Calculated properties

| Crystal | Space group | Method | Unit cell volume (Z = 8) [Å³] | Volume per atom [Å³] |
|---|---|---|---|---|
| EuRuSn3 | Pm-3n, No. 223 | r²SCAN | 934.8 | 23.37 |